r2SCAN+rVV10 predicts that C11H8N2OPbS (P-1) has a m*_DOS (electrons) of 9.0 m₀, an effective density of states for electrons at T = 300 K of 6.8e+20 cm⁻³, an energy offset of the second conduction band from the first of 0.20 eV, an effective mass of holes of 5.7 m₀, a hole density-of-states effective mass of 5.8 m₀ and a Nv at 300 K of 3.5e+20 cm⁻³.
r2SCAN gives KGdO2 (P6_3/mmc, No. 194) a m*_DOS (electrons) of 1.7 m₀, an effective density of states for electrons at T = 300 K of 5.6e+19 cm⁻³, a gap to the next-higher conduction band in the same spin channel of 0.00 eV, an effective mass of holes of 4.0 m₀, a hole density-of-states effective mass of 10 m₀ and a Nv at 300 K of 8.3e+20 cm⁻³.
r2SCAN+rVV10 gives Tl2Cu2ThTe4 (C2/m, No. 12) a m*_DOS (electrons) of 0.82 m₀, an effective density of states for electrons at T = 300 K of 1.9e+19 cm⁻³, an energy offset of the second conduction band from the first of 0.82 eV, an effective mass of holes of 1.1 m₀, a hole density-of-states effective mass of 1.5 m₀ and a Nv at 300 K of 4.5e+19 cm⁻³.
r2SCAN+U predicts that CaLaCrVO6 (Pc, No. 7) has a m*_DOS (electrons) of 9.2 m₀, an effective density of states for electrons at T = 300 K of 7.1e+20 cm⁻³, a gap to the next-higher conduction band in the same spin channel of 0.00 eV, an effective mass of holes of 18 m₀, a hole density-of-states effective mass of 13 m₀ and a Nv at 300 K of 1.1e+21 cm⁻³.